Calculations on C2SiZr in P3m1, No. 156 (under 7.5 GPa) with PET-OMat-S+D3(BJ) (machine-learned potential) yield a frequency of the lowest Γ-point optical mode (negative values denote imaginary frequencies) of 154.4 cm-1.
Calculations on Pd3Rb2S4 in Fddd, No. 70 with r2SCAN shifted to the HSE06 gap yield a calculated absorption edge offset above E_g of 0.12 eV, a direct optical absorption onset E_onset at 10 μm⁻¹ of 2.54 eV, an α_dir(589 nm) of 0.00 per μm and an ideal solar cell efficiency η (thickness L = 0.5 μm, direct absorption) of 13.2 %.